DFT results

* clinopyroxene ZnSiO$_3$: r2SCAN cell volume (40 atoms) 443.6 Å³
* SnGeSe$_4$ [C2/m, No. 12]: LDA cell volume V (12 atoms) 275.0 Å³
* PdAl$_2$ [I4/mmm, No. 139]: PET-OMAD-S (machine-learned potential) cell volume (Z = 2) 89.21 Å³, volume per atom 14.87 Å³
* Mn$_3$Fe$_2$B$_2$ [Amm2, No. 38]: r2SCAN unit cell volume (14 atoms) 145.9 Å³
* LiAlGe5 [C2]: r2SCAN+rVV10 unit cell volume (14 atoms) 307.6 Å³
* beta-quartz GeO$_2$ [P6$_2$22, No. 180]: PET-OMAD-S+D3(BJ) (machine-learned potential) unit cell volume 146.2 Å³, number of formula units Z 3
* Fe$_4$Ni$_3$ [P$\bar{1}$, No. 2]: r2SCAN volume of the conventional unit cell 158.2 Å³, number of atoms in the cell 14, volume per atom 11.30 Å³
* CuSnCl$_6$ [R$\bar{3}$, No. 148]: PBEsol cell volume (hexagonal axes, Z = 3) 534.9 Å³
* Li$_2$Ba$_3$UO$_6$ [C2/m, No. 12]: r2SCAN+U volume of the unit cell 447.8 Å³, number of formula units Z 2
* Nb$_2$VMo$_3$ [P4/mmm, No. 123]: r2SCAN unit cell volume 95.46 Å³, number of formula units Z 1
* BaSrPdAg [F-43m]: r2SCAN volume of the conventional unit cell (16 atoms) 471.5 Å³
* MnRuPtPd [Pmmm, No. 47]: LDA (remark: not the ground state) conventional cell volume 53.68 Å³, number of formula units Z 1